r2SCAN meta-GGA gives As3Ni2Sr3 (#63) a field gradient Vzz (Ni) of 2.53 ×10²¹ V/m², a field gradient's asymmetry (Ni) of 0.45, a quadrupole coupling size (Ni) of 9.91 MHz and a highest NQR line (Ni) of 5.12 MHz.

DFT-LDA predicts that AgCl3Sn (#1) has a theoretical smallest direct gap of 2.936 eV.

r²SCAN+SOC gives Co4Zn8Zr (#139) a spin magnetisation of 0.40 T.

r2SCAN meta-GGA gives a Cr2Mn6Nb3Zr(010) slab (#8) a surface energy of 2.19 J/m2.

r²SCAN0 predicts that Cd2Hg2Se5Zn (#160) has a theoretical band gap of 1.45 eV.

r²SCAN+rVV10 shifted to the HSE06 gap gives Cl2Hf (#11) an onset of direct absorption at 10 per μm of 1.69 eV and an efficiency of an ideal solar cell 0.5 μm thick by direct absorption of 28.9 %.

PET-OMat-S (machine-learned potential) predicts that AgCo2Zr2 (#71) ((001) biaxial strain, ε∥ = +1.5%, ε⊥ = 0) has a lowest optical phonon at the zone centre (negative if imaginary) of 101.9 cm⁻¹.

MACE-MPA-0 (machine-learned potential) predicts that Ag5Li (#47) has a formation energy of -0.08 eV/atom.